Simulation summary

Within r2SCAN+D3(BJ), SO2Cl2 (Fdd2) (at 6 GPa) is found to have a frequency of the lowest Γ-point optical mode (negative values denote imaginary frequencies) of -70.52 cm-1. Within r²SCAN, ZnHf2N (P6_3/mmc) (at 6 GPa) is found to have a frequency of the lowest Γ-point optical mode (negative values denote imaginary frequencies) of 50.55 cm-1. A titanium interstitial in TiLa2O5 (Pnma) was studied in r2SCAN with HSE06 band edges (remark: further charges may be stable), where its luminescence band width at 300 K for capture of a hole by the defect with charge +3 equals 0.69 eV. LaCuAu (P-6m2) was studied in r²SCAN, where its unscreened free-electron (Drude) plasma energy equals 4.95 eV, its lowest bare plasma energy over all polarisations equals 4.18 eV, its lowest plasmon energy equals 11.54 eV, its quasi-static Q_LSPR (−ε1/ε2) at 633 nm equals 1.5, its solar absorptance of an opaque sample equals 34 % and its T_lum (film thickness 10 nm) equals 51 %. Cr5B6 (Cmmm) was studied in GGA-PBEsol, where its magnetic moment per atom equals 0.00 μB/atom. Pd2ZrBaSb2 (P-3m1) was studied in r²SCAN, where its unit cell dimension a equals 4.582 Å, its cell parameter along the c axis equals 8.235 Å, its mass density equals 7.597 g/cm3 and its average distance from each atom to its closest neighbor equals 2.884 Å. Within r²SCAN, VNiPd (Pmmn) is found to have an unscreened plasma frequency of 2.83 eV, a vF,rms of 2.41 ×10⁵ m/s, a ρ0λ product of 16.8 ×10⁻¹⁶ Ω m², a plasma frequency along the direction where it is lowest of 1.88 eV, a maximum plasma frequency of 3.31 eV and a ρλ along the most favorable axis of 12.8 ×10⁻¹⁶ Ω m². Within HSE06, wurtzite AlN (P6_3mc) (-2.4% biaxial strain in the (11-20) plane) is found to have a calculated smallest valence-to-conduction band gap at the same k-point of 5.802 eV. In experiments on unstrained AlN (hexagonal, P63mc), the band gap is 6.0 eV.